Computed values

* Ir3Pd2 (space group I4/mmm): r2SCAN meta-GGA volume of the unit cell (Z = 2) 145.3 Å³
* Li3TaSSe3 (space group R3m): r2SCAN meta-GGA cell volume (hexagonal axes, 24 atoms) 726.6 Å³
* Fr2Ga2P2O (space group C2/m): TM conventional cell volume 351.3 Å³, number of atoms in the cell 14
* LaAgSb (space group I41md): MS-PBEl volume of the unit cell 327.3 Å³, number of atoms in the cell 12, volume per atom 27.28 Å³
* chalcopyrite AgGaS2: PET-OMAD-S+D3(BJ) (machine-learned potential) unit cell volume (16 atoms) 325.0 Å³, volume per atom 20.31 Å³
* ilmenite-type CdSnO3: PET-OMAD-S (machine-learned potential) conventional cell volume (hexagonal axes, Z = 6) 390.3 Å³
* Sr3Sc4O9 (space group R3): r2SCAN meta-GGA unit cell volume (hexagonal axes) 657.6 Å³, number of formula units Z 3
* Ta3V2Mo4 (space group P-3m1): MACE-MPA-0 (machine-learned potential) unit cell volume 144.7 Å³, number of formula units Z 1, volume per atom 16.08 Å³
* Sc6Hf2WC8 (space group Cm): r2SCAN meta-GGA cell volume V 452.2 Å³, number of formula units Z 2
* Cd3ZnS2Se2 (space group Pm): PET-MAD-S 1.6 (machine-learned potential) volume of the unit cell (8 atoms) 203.5 Å³, volume per atom 25.44 Å³
* PtF4 (space group Fdd2): GGA-PBE unit cell volume (Z = 8) 549.7 Å³
* Nb16CuPt (space group Cmmm): r2SCAN meta-GGA volume of the conventional unit cell 629.8 Å³, number of formula units Z 2
* TiPdNiAl (space group P-6m2): r2SCAN meta-GGA unit cell volume (Z = 2) 115.7 Å³
* GaAl2As2P (space group Cm): rev-vdW-DF2 volume of the unit cell (12 atoms) 268.4 Å³, volume per atom 22.36 Å³
* Cr3(PO4)2 (space group P21/c): r2SCAN+U unit cell volume (Z = 2) 306.5 Å³
* CrSi (space group F-43m): MACE-MPA-0 (machine-learned potential) conventional cell volume 162.6 Å³, number of formula units Z 4